First-principles data

L21 Co2TiAl by r²SCAN → mean formation energy of a set of vacancies 1.99 eV
In2AlN3 (No. 156), -2% biaxial strain parallel to (0001) by M06-HF → calculated Eg^dir 7.564 eV
hexagonal C(0001)/SnO2(100) by r²SCAN+rVV10 → shortest interfacial contact distance 3.00 angstrom, potential step due to the interface dipole -2.01 eV
amorphous Hf67Mg33 oxide by r²SCAN+rVV10 (remark: a learned potential made the glass) → average Z*(Hf) 4.77 e, average Z*(Mg) 2.16 e, average Z*(O) -2.35 e
AgZn2InSe3S (P1) by r²SCAN+rVV10 → density 5.40 g cm⁻³, decomposition energy ΔEd (compound minus competing phases) 25 meV/atom, cohesive energy per atom 3.22 eV/atom
K8Mg8RhBi7 (No. 99) by r²SCAN+rVV10 → volume per atom 32.1 Å³/atom
CeCuMgS3 (No. 11) by r²SCAN shifted to the HSE06 gap → calculated absorption threshold measured from the band-gap energy 0.07 eV, photon energy at which the direct absorption coefficient reaches 10 μm⁻¹ 2.04 eV, linear absorption coefficient (direct transitions, 589 nm) 7.4 per μm, photovoltaic efficiency limit of a 0.5 μm film from direct optical transitions 26.4 %
Sc2GeTe4 (No. 12) by r²SCAN+rVV10 → energy above the hull (EAH) 52 meV/atom, cohesive energy per atom 4.21 eV/atom, density 5.42 g cm⁻³, ΔEf with SOC -0.989 eV/atom
Al5S8 (No. 216) by HSE → calculated single-spin-channel band gap 3.17 eV
BaSr2Cu (No. 160), lanthanum incorporated on the strontium sublattice (La_Sr) (site 2 of 2), 1 out of 14 by GGA-PBEsol → electronic density of states near the Fermi level (within about 0.4 eV) 1.090 states/eV per atom
Ta3W electrode on a-HfO2 by r²SCAN with HSE06 band edges (remark: a learned potential made the glass; doubtful) → p-type SBH 4.139 eV
MnZr5N6 (No. 12) by r²SCAN → occupation n_3d per Mn atom 5.3, DOS-weighted average of E − EF over occupied Mn 3d states -3.26 eV, occupation n_4d per Zr atom 2.4, DOS-weighted average of E − EF over occupied Zr 4d states -4.33 eV, occupation n_2p per N atom 4.2, DOS-weighted average of E − EF over occupied N 2p states -5.05 eV
BaLu2O4 (No. 227), (311) facet, outermost layer a half layer of Lu, subsurface 2 O by r²SCAN → shift of the outer Lu atoms toward the vacuum, relative to the slab midplane -0.07 angstrom
InAlP2 (P-4m2) by r²SCAN → band gap pressure coefficient -21.6 meV/GPa, calculated band-gap deformation potential dE_g/d ln V 1.71 eV, B 79.1 GPa
CaAcSnN3 (No. 59) by r²SCAN → VB1–VB2 splitting 0.04 eV
Sr2NiPt3Ga4 (No. 115) by r²SCAN → reflectance at 450 nm 58 %, reflectance at 550 nm 62 %, reflectance at 633 nm 66 %, reflectance at 650 nm 66 %